Calculations on Fe2Zn in I4/mmm with r2SCAN meta-GGA yield an E_form of 0.05 eV/atom. Calculations on C54 RuAl2 with rSCAN yield a computed min. direct gap of 1.358 eV. Calculations on Pu3O8 in Cmcm with r2SCAN meta-GGA yield a net magnetic moment μ of 0.73 μB per atom. With r2SCAN meta-GGA, we obtain for Ga6Al5 in C2/m a maximum ρλ over the transport axes of 11.8 ×10⁻¹⁶ Ω m². Measurements on AlN (P63mc) find a thermal conductivity of 180 W/(m K) (ceramic, sintered). Calculations on wurtzite aluminum nitride (temperature: 300) with Boltzmann equation in r2SCAN yield a r2SCAN BTE lattice thermal conductivity at 300 K, averaged over x, y and z of 336.81 W m-1 K-1, a r2SCAN phonon thermal conductivity κph in the direction of poorest heat conduction at 300 K of 311.6 W m-1 K-1, a κph anisotropy ratio (max/min, 300 K, r2SCAN-BTE) of 1.12, an average phonon linewidth-to-frequency ratio at 300 K from the Boltzmann transport equation with r2SCAN of 0.20 % and a r2SCAN BTE coherent share of κ_lat at 300 K of 0.00 %. Calculations on oxygen in Cmcm (pressure: 6 GPa) with r2SCAN+D3(BJ) (remark: without LO-TO splitting) yield a maximum zone-center phonon frequency (no LO-TO splitting) of 1627 cm^-1. With HSE06 hybrid DFT, we obtain for the Mg_Si-S_O associate in α-quartz silica (remark: Mg_Si–S_O(+3) has rearranged away from the named sites; Mg_Si–S_O(+3) may not be converged; the host may rearrange around Mg_Si–S_O(+3); the host may rearrange around Mg_Si(+1); a lower state of Mg_Si(+1) may be missing; S_O(+2) may not be converged; the host may rearrange around S_O(+2)) an association energy for Mg_Si^{•} + S_O^{••} ⇌ (Mg_Si-S_O)^{•••} (positive means attraction) of 7.17 eV. With r2SCAN meta-GGA, we obtain for Sc3CoPt2 in Cmmm a saturation magnetisation μ_0M_s of 0.12 T and a spin polarization ratio at the Fermi level of 34 %. Calculations on monoclinic MnSb2S4 in C2/m with r2SCAN+rVV10 yield a G of 12 GPa and an elastic modulus (E) of 31 GPa. With r2SCAN meta-GGA, we obtain for InTiIrO6 in P42nm an antiferromagnetic ordering temperature of 38 K, a MFA critical temperature Tc of 92 K and a paramagnetic Curie temperature θp of -114 K. Calculations on CsMnTiS3 in P-1 with r2SCAN meta-GGA yield an electron effective mass along the a axis of 0.48 m_0 and an effective electron mass along c* of 19 m_0. Calculations on Nb2Co2InSb in I-42d with r2SCAN + SOC (remark: The undoped crystal's own electrons and holes change the coefficient by 10 μV/K or more up to 10¹⁹ per cm³ at 900 K, and the second set's often at heavier doping and lower temperature too. Those values hang on the gap, and on giving electrons and holes the same relaxation time. HSE06 gives these bands a gap of 0.89 eV) yield an intrinsic electron or hole concentration at 600 K of 6.7e+16 per cm³ and an intrinsic electron or hole concentration at 900 K of 2.1e+18 per cm³. With r2SCAN meta-GGA, we obtain for Ti3GaC in P2/m a reflectivity for light of wavelength 450 nm of 49 %, a reflectivity for light of wavelength 550 nm of 50 %, a reflectivity for light of wavelength 633 nm of 51 % and a reflectivity for light of wavelength 650 nm of 51 %. Calculations on BaMg5Au3 in Cmcm with r2SCAN meta-GGA yield an interband contribution to ε2 at 3 eV of 5.5 and an interband contribution to ε2 at 5 eV of 3.9. Calculations on Mg2CuIn in Cmmm with DFT (PBEsol) yield a lowest zone-centre optic mode frequency (negative when imaginary) of -54.77 cm^-1. With r2SCAN+rVV10, we obtain for monolayer GeSe on ZrSiTe a work of adhesion W_adh for rigid separation of 0.329 J/m², a sheet-to-surface distance of 3.42 Å, a work function Φ of the contact of 4.92 eV and a vacuum level (VL) shift due to the added sheet of -0.0574 eV. With r2SCAN meta-GGA, we obtain for Na9GdSi4S12 in C2 a net magnetic moment μ of 0.27 μB per atom. With r2SCAN+rVV10, we obtain for Sc3InSe6 in P2/c a net magnetic moment μ of 0.00 μB per atom. With r2SCAN meta-GGA, we obtain for PdV3S6 in P-1 an elastic constant C11 of 123 GPa, an elastic constant C12 of 32.9 GPa, an elastic constant C13 of 48.3 GPa, an elastic constant C22 of 128 GPa, an elastic constant C23 of 49.1 GPa and an elastic constant C33 of 107 GPa. With HSE06 hybrid DFT, we obtain for IrSbS in P2_1/c a computed energy gap of 1.36 eV. Calculations on the (110) surface of ZnMn2Te4 in Fd-3m with r2SCAN meta-GGA yield a specific surface energy of 0.40 J/m². With r2SCAN meta-GGA, we obtain for Zr8C3N2 in C2/m a maximum ρλ over the transport axes of 43.6 ×10⁻¹⁶ Ω m². With r2SCAN meta-GGA, we obtain for Ra4Au3 in C2/m a Drude plasma frequency of 2.50 eV, a r.m.s. Fermi speed of 4.40 ×10⁵ m/s, a resistivity–mean free path product (ρλ) of 36.0 ×10⁻¹⁶ Ω m², a lowest plasma frequency ωp of 2.15 eV, an ωp,max of 2.75 eV and a ρλ product along the best axis of 30.6 ×10⁻¹⁶ Ω m². With r2SCAN meta-GGA, we obtain for Ca2LaPd in Pnma a maximum ρλ over the transport axes of 43.4 ×10⁻¹⁶ Ω m² and a degree of spin polarization of the current of -6 %.